Simulation summary

compound	symmetry	system	method	remark	result	experiment
InSiS3 (10-13) surface	P-31m, no. 162	S-terminated, with S, half a plane of Si, S, In, S and S beneath	r²SCAN+rVV10	-	mean in-plane tensile surface stress 0.2 N/m	-
Al5Rh6Ti	Cmmm, no. 65	neutral rhodium vacancy (next to 7 Al and 1 Ti), 36-atom cell	r²SCAN+rVV10	-	D(E) averaged from about 0.4 eV below to about 0.4 eV above EF 0.344 states/eV per atom	-
MnNbP	P21/m, no. 11	-	r²SCAN	-	atomic volume 13.5 Å3/atom	-
Cr3C2	Cmcm, no. 63	+1.2% uniaxial strain along [010]	MACE-MPA-0 (machine-learned potential)	-	strain energy Es 1.111 meV atom⁻¹; σ_uniaxial (tensile > 0) 3.409 GPa	-
wurtzite HgTe	P63mc, no. 186	-	WC	-	enthalpy of formation -0.15 eV/atom	HgTe (F-43m): formation enthalpy -33.9 kJ/mol (298 K)
TiNbNi2	P4/mmm	-	r²SCAN	-	unscreened free-electron (Drude) plasma energy 5.36 eV; smallest principal value of unscreened ħω_p 3.44 eV; ħω of the lowest plasmon 16.18 eV; plasmonic quality factor −ε1/ε2 at 633 nm 0.18; solar absorptance of an opaque sample 39 %; light transmittance τv of a 10 nm layer 30 %	-
GaLi5Ge2O8 (100) surface	Cc, no. 9	-	r²SCAN	-	specific surface energy 1.15 J/m^2	-
CuNb	P4/mmm, no. 123	-	GGA-PBEsol	-	D(E) averaged from about 0.2 eV below to about 0.2 eV above EF 0.864 states/eV per atom; average electron speed at the Fermi level 5.088 10⁵ m/s; modulus of rigidity (Hill average) 60.44 GPa; Young's modulus (Voigt–Reuss–Hill average) 163.2 GPa; second-order elastic constant C11 255.9 GPa; second-order elastic constant C12 140.5 GPa	-
Tb2Mn3Si5	P4/mnc	-	r²SCAN	-	average Bader charge of Tb 1.49 e; average Bader charge of Mn 0.15 e; average Bader charge of Si -0.68 e	-
CrIn2Te6	P-1, no. 2	-	r²SCAN+rVV10	-	net magnetization 0.00 Bohr magnetons per atom	-
SnZn4Au3La2	P-4m2, no. 115	-	r²SCAN	-	La 5d orbital occupancy per atom 2.4; La 5d-band center vs. EF (occupied states) -2.30 eV; La 4f orbital occupancy per atom 0.2; La 4f-band center vs. EF (occupied states) -1.75 eV; Au 5d orbital occupancy per atom 9.7; Au 5d-band center vs. EF (occupied states) -4.92 eV	-
W2CuAl5	P4/mmm	-	r²SCAN	-	bulk modulus B 168 GPa	-
MnB4 (010) surface	Pnnm, no. 58	13.3 Å film	GGA-PBEsol	-	specific surface energy 4.21 J/m^2	-
Cs3Ba2PaTe6	C2/m	-	r²SCAN+rVV10	-	energy above the convex hull 0.0 meV atom⁻¹; cohesion energy 3.95 eV/atom; volumetric mass density 5.14 g/cc; heat of formation with spin-orbit effects included -1.565 eV/atom	-
phenakite-type MoLi2O4	-	-	r²SCAN	-	Pugh's ratio B/G 2.58; speed of longitudinal sound waves 4.82 km s⁻¹; transverse speed of sound 2.44 km s⁻¹; Debye sound velocity vD 2.73 km s⁻¹; Debye temperature θD 342 K; glass limit of κ_lat 0.95 W m⁻¹ K⁻¹	-
K3YB2O6	Pnnm, no. 58	-	r²SCAN	-	vibrational Helmholtz free energy at 50 K 78 meV atom⁻¹; vibrational Helmholtz free energy at 100 K 75 meV atom⁻¹; vibrational Helmholtz free energy at 200 K 63 meV atom⁻¹; vibrational Helmholtz free energy at 298 K 44 meV atom⁻¹; vibrational Helmholtz free energy at 600 K -50 meV atom⁻¹; vibrational Helmholtz free energy at 1000 K -228 meV atom⁻¹	-
Al4Ir3Os (100) surface	Im-3m, no. 229	-	r²SCAN	-	E_vac − EF 4.29 eV	-
Cu2SiS3	Cmc21	holes	r²SCAN + spin-orbit coupling	-	thermopower at room temperature for a doping level of 1e+18 cm⁻³ 524 μV K⁻¹; thermopower at room temperature for a doping level of 1e+19 cm⁻³ 328 μV K⁻¹; thermopower at room temperature for a doping level of 1e+20 cm⁻³ 152 μV K⁻¹; thermopower at room temperature for a doping level of 1e+21 cm⁻³ 58 μV K⁻¹	-
Ru6TaTi5	Cmmm, no. 65	on the lattice of Ti5TaCo6	GGA-PBEsol	-	D(E) averaged from about 0.4 eV below to about 0.4 eV above EF 0.393 states/eV per atom	-
TaTlO3	P-31c, no. 163	-	HSE	-	calculated minimum direct band gap 4.06 eV; calculated band gap in the presence of spin-orbit coupling 2.74 eV; calculated lowest direct bandgap including spin-orbit interaction 3.57 eV	-
PaNa3F7	Cm, no. 8	-	r²SCAN	-	Pa 6d orbital occupancy per atom 1.2; protactinium 6d band centre (filled states only, valence band top at zero) -7.43 eV; Pa 5f orbital occupancy per atom 1.7; protactinium 5f band centre (filled states only, valence band top at zero) -2.68 eV; F 2p orbital occupancy per atom 5.6; fluorine 2p band centre (filled states only, valence band top at zero) -6.50 eV	-
hexagonal diamond Si	P63/mmc, no. 194	silicon interstitial	r²SCAN with HSE06 band edges	further charges may be stable	ZPL of the conduction-band-to-defect transition (initial charge state +2) 0.63 eV; structural relaxation energy after a defect of charge +2 captures an electron 0.04 eV; emission peak energy for radiative electron capture in charge state +2 0.59 eV; photoluminescence linewidth at room temperature for recombination of a conduction-band electron with the defect in charge state +2 0.11 eV	-
PtNa2F6	P42/mnm, no. 136	-	r²SCAN	-	atomic volume 13.9 Å3/atom	-
Pm-3m Ca3PN (110)/P42/mnm SnO2 (110) heterointerface, fit 2	-	-	r²SCAN+rVV10 with HSE06 band edges	-	Ev(film) - Ev(substrate) 3.08 eV; Ec(film) - Ec(substrate) 1.85 eV	-